Simulation summary

r2SCAN run on CaTaRu2 in P4/mmm finished: bulk modulus B = 138 GPa